Calculated properties

We ran r2SCAN meta-GGA on Cu2AlBSe4 (space group I-4) (calculated at 600 K) and found that its median free path of the heat carriers is 47 nm, its median group velocity of heat-carrying phonons is 2.5 km/s and its thermal-conductivity-weighted median phonon lifetime is 17 ps.

When the half-Heusler NbRuSb (111) surface (space group F-43m) (Sb-terminated, with Ru beneath, from the bulk band edges) is calculated with r2SCAN meta-GGA, the VBM depth below vacuum is 5.00 eV.